L12 Pd3Sn (Pm-3m) by DFT (r2SCAN) → cell volume (Z = 1) 64.07 Å³
CrIr3 (Pm-3m) by DFT-PBEsol → conventional cell volume (Z = 1) 53.82 Å³
Sr4Mn3ReSi4 (I-42m) by DFT (r2SCAN) → volume of the unit cell 612.7 Å³, number of atoms in the cell 24, volume per atom 25.53 Å³
D03 Fe3Ge by WC → conventional cell volume 181.5 Å³, number of atoms in the cell 16
AgTlSe2 (R-3m) by PET-MAD-S 1.6 (machine-learned potential) → cell volume V (hexagonal axes, 12 atoms) 280.3 Å³
LaBiO2 (R-3m) by vdW-DF-C09 → unit cell volume (hexagonal axes, Z = 3) 252.5 Å³, volume per atom 21.04 Å³
Sc5Pt2Bi (I4/mcm) by DFT (r2SCAN) → cell volume 692.8 Å³, number of formula units Z 4, volume per atom 21.65 Å³
Y6TeO12 (R-3) by hybrid DFT (HSE06) → unit cell volume (hexagonal axes) 769.2 Å³, number of formula units Z 3